Computed values

With PBEsol+DMFT, we obtain for NaMoIn2F6 (Fm-3m) a largest lasting moment of a d shell in the paramagnet of 2.858 μB and a largest instantaneous moment of a d shell of 2.954 μB.
Calculations on CoCd15Sn16As24P8 (P1) with r2SCAN+rVV10 yield a shear modulus of 27 GPa and a Young's modulus of 71 GPa.
Calculations on platinum indium oxide (Pt2In2O7) (Fd-3m) with GW (G0W0@r2SCAN) yield a calculated band gap of 3.63 eV.
With r2SCAN, we obtain for Sc2GaN (R-3m) (remark: metallic, and in good metals electrons carry most of the heat) an electronic thermal conductivity by Wiedemann Franz at 300 K of 23 W/(m K), a bulk over shear modulus of 1.52, a longitudinal sound speed of 6.92 km/s, a transverse sound speed of 4.10 km/s, a mean sound speed of 4.54 km/s, a Debye temperature of 540 K and a minimum lattice thermal conductivity of 1.3 W/(m K).
Calculations on the Hf-Pt-Zn compound HfPtZn2 (Cmcm) with r2SCAN yield a bulk modulus of 144 GPa.
Calculations on Rb3K2AgBr6 (C2/m) with r2SCAN+rVV10 yield a hole mass (along [10−1]) of 6.1 m_e and a hole mass (along [101]) of 20 m_e.
Calculations on P-3m1 HfS2(0001) on R-3m Bi2Te2Se(0001) with r2SCAN+rVV10 yield a work of separation of 0.229 J/m², a shortest distance across of 3.58 Å and an interface dipole of 0.112 eV.
Calculations on KAsS2 (C2/c) with HSE06 yield a calculated least direct gap of 3.01 eV.